NiTeO4 in P21/c was studied in r2SCAN+U, where its largest site-resolved magnetic moment equals 1.71 Bohr magnetons, its spontaneous magnetization equals 0.00 T and its energy of the lowest non-ferromagnetic order relative to the ferromagnetic state equals -16 meV per magnetic atom.
SrZr7VO16 in P1 was studied in r2SCAN0 (remark: the magnetic order is undecided), where its largest site-resolved magnetic moment equals 2.30 Bohr magnetons, its spontaneous magnetization equals 0.11 T and its energy of the lowest non-ferromagnetic order relative to the ferromagnetic state equals 0.0 meV per magnetic atom.
cubic CoSe2 in Pa-3 was studied in r2SCAN, where its largest site-resolved magnetic moment equals 1.11 Bohr magnetons, its spontaneous magnetization equals 0.23 T, its magnitude of the spin polarization at the Fermi level equals 99 % and its energy of the lowest non-ferromagnetic order relative to the ferromagnetic state equals 93 meV per magnetic atom.
NaGdF4 in P1 was studied in r2SCAN (remark: the magnetic order is undecided), where its largest site-resolved magnetic moment equals 6.89 Bohr magnetons, its spontaneous magnetization equals 1.09 T and its energy of the lowest non-ferromagnetic order relative to the ferromagnetic state equals 0.0 meV per magnetic atom.
CrO in P42/mmc was studied in r2SCAN+U, where its largest site-resolved magnetic moment equals 2.87 Bohr magnetons, its spontaneous magnetization equals 0.00 T and its energy of the lowest non-ferromagnetic order relative to the ferromagnetic state equals -275 meV per magnetic atom.
Ti2Ag in P-3m1 was studied in r2SCAN (remark: the magnetic order is undecided), where its largest site-resolved magnetic moment equals 0.22 Bohr magnetons, its spontaneous magnetization equals 0.00 T, its magnitude of the spin polarization at the Fermi level equals 0.00 % and its energy of the lowest non-ferromagnetic order relative to the ferromagnetic state equals -0.3 meV per magnetic atom.
CoGaSn2Sb3 in P1 was studied in r2SCAN+rVV10 (remark: the magnetic order is undecided), where its largest site-resolved magnetic moment equals 0.74 Bohr magnetons, its spontaneous magnetization equals 0.01 T and its energy of the lowest non-ferromagnetic order relative to the ferromagnetic state equals 0.0 meV per magnetic atom.
BiMgNi2O6 in R3 was studied in r2SCAN+rVV10 (remark: the magnetic order is undecided), where its largest site-resolved magnetic moment equals 1.31 Bohr magnetons, its spontaneous magnetization equals 0.33 T, its magnitude of the spin polarization at the Fermi level equals 100 % and its energy of the lowest non-ferromagnetic order relative to the ferromagnetic state equals 4 meV per magnetic atom.